Computed values

formula & space group & method & result \\
\hline
tin lead sulfide SnPbS$_{2}$ & Imma & MACE-MPA-0 (machine-learned potential) & unit cell volume (Z = 8) 837.5 Å³; volume per atom 26.17 Å³ \\
Cl6 Rb1 Sr1 Tl1 & P312 & PBEsol & unit cell volume 310.5 Å³; number of atoms in the cell 9 \\
C$_{4}$Cl$_{3}$CoO$_{4}$Ge & R3 & r2SCAN+D3(BJ) & unit cell volume (hexagonal axes, Z = 3) 745.0 Å³ \\
calcium difluoride & Fm$\bar{3}$m & LDA & unit cell volume (12 atoms) 151.5 Å³; volume per atom 12.62 Å³ \\